Computed values

With harmonic phonons (r²SCAN+U, with PBE+U's Born charges), we obtain for orthorhombic VInF6 (Imma) a ratio of the lowest phonon gap's upper edge to its lower (1 if there is no gap) by r2SCAN+U of 1, a zero-point energy by r2SCAN+U of 52.2 meV per atom, a vibrational entropy at 298 K by r2SCAN+U of 198.4 J/(mol K) and a harmonic heat capacity at 298 K by r2SCAN+U of 167.2 J/(mol K). Calculations on tetragonal CrSrCl4 (I4/mcm) with harmonic phonons (r²SCAN+U+rVV10, with PBE+U's Born charges) yield a ratio of the lowest phonon gap's upper edge to its lower (1 if there is no gap) by r2SCAN+U of 1.05, a zero-point energy by r2SCAN+U of 29.8 meV per atom, a vibrational entropy at 298 K by r2SCAN+U of 216.6 J/(mol K) and a harmonic heat capacity at 298 K by r2SCAN+U of 141.0 J/(mol K). Calculations on CoAl2O4 (Fd-3m) with harmonic phonons (r²SCAN+U, with PBE+U's Born charges) yield a ratio of the lowest phonon gap's upper edge to its lower (1 if there is no gap) by r2SCAN+U of 1, a zero-point energy by r2SCAN+U of 83.9 meV per atom, a vibrational entropy at 298 K by r2SCAN+U of 89.6 J/(mol K) and a harmonic heat capacity at 298 K by r2SCAN+U of 118.3 J/(mol K). Measurements on it find a standard entropy of 99.6 J/(mol K) (cubic, 298 K) and a heat capacity of 132.23 J/(mol K) (298 K). With harmonic phonons (r²SCAN+U, with PBEsol+U's Born charges), we obtain for monoclinic MnLi2O2F (C2/m) a ratio of the lowest phonon gap's upper edge to its lower (1 if there is no gap) by r2SCAN+U of 1, a zero-point energy by r2SCAN+U of 64.3 meV per atom, a vibrational entropy at 298 K by r2SCAN+U of 106.2 J/(mol K) and a harmonic heat capacity at 298 K by r2SCAN+U of 117.0 J/(mol K). With harmonic phonons (r²SCAN+U, with PBEsol+U's Born charges), we obtain for orthorhombic VLiPO4 (Pnma) a ratio of the lowest phonon gap's upper edge to its lower (1 if there is no gap) by r2SCAN+U of 1.07, a zero-point energy by r2SCAN+U of 87.4 meV per atom, a vibrational entropy at 298 K by r2SCAN+U of 105.7 J/(mol K) and a harmonic heat capacity at 298 K by r2SCAN+U of 116.9 J/(mol K). With harmonic phonons (r²SCAN+U, with PBEsol+U's Born charges), we obtain for Li3MoF6 (R3) a ratio of the lowest phonon gap's upper edge to its lower (1 if there is no gap) by r2SCAN+U of 1, a zero-point energy by r2SCAN+U of 55.9 meV per atom, a vibrational entropy at 298 K by r2SCAN+U of 214 J/(mol K) and a harmonic heat capacity at 298 K by r2SCAN+U of 206 J/(mol K). With r²SCAN+U, harmonic, we obtain for LuTiO3 (Pnma) a ratio of the lowest phonon gap's upper edge to its lower (1 if there is no gap) by r2SCAN+U of 1, a zero-point energy by r2SCAN+U of 62.2 meV per atom and a vibrational entropy at 298 K by r2SCAN+U of 101.5 J/(mol K). With harmonic phonons (r²SCAN+U, with PBEsol+U's Born charges), we obtain for K2NiF5 (P4/mmm) a ratio of the lowest phonon gap's upper edge to its lower (1 if there is no gap) by r2SCAN+U of 1.08, a zero-point energy by r2SCAN+U of 46.5 meV per atom, a vibrational entropy at 298 K by r2SCAN+U of 224.8 J/(mol K) and a harmonic heat capacity at 298 K by r2SCAN+U of 172.0 J/(mol K). Calculations on orthorhombic MnNi3O4 (Cmmm) with harmonic phonons (r²SCAN+U, with PBEsol+U's Born charges) yield a ratio of the lowest phonon gap's upper edge to its lower (1 if there is no gap) by r2SCAN+U of 1, a zero-point energy by r2SCAN+U of 57.6 meV per atom, a vibrational entropy at 298 K by r2SCAN+U of 156.8 J/(mol K) and a harmonic heat capacity at 298 K by r2SCAN+U of 164.0 J/(mol K). Calculations on melilite CoSr2Si2O7 with harmonic phonons (r²SCAN+U, with PBEsol+U's Born charges) yield a ratio of the lowest phonon gap's upper edge to its lower (1 if there is no gap) by r2SCAN+U of 1.05, a zero-point energy by r2SCAN+U of 77.1 meV per atom, a vibrational entropy at 298 K by r2SCAN+U of 238 J/(mol K) and a harmonic heat capacity at 298 K by r2SCAN+U of 214 J/(mol K). Calculations on monoclinic Ni3LiO4 (C2/m) with r²SCAN+U, harmonic yield a ratio of the lowest phonon gap's upper edge to its lower (1 if there is no gap) by r2SCAN+U of 1, a zero-point energy by r2SCAN+U of 64.8 meV per atom and a vibrational entropy at 298 K by r2SCAN+U of 137.6 J/(mol K). With r²SCAN+U, harmonic, we obtain for Ac2CoGaO6 (Fm-3m) (element: Ac) a ratio of the lowest phonon gap's upper edge to its lower (1 if there is no gap) by r2SCAN+U of 1.02, a zero-point energy by r2SCAN+U of 58.1 meV per atom, a vibrational entropy at 298 K by r2SCAN+U of 221 J/(mol K), a harmonic heat capacity at 298 K by r2SCAN+U of 201 J/(mol K), a frequency of the octahedra's tilt (negative if imaginary) by r2SCAN+U of 12 cm⁻¹ and a mean frequency of Ac's vibrations by r2SCAN+U of 106 cm⁻¹.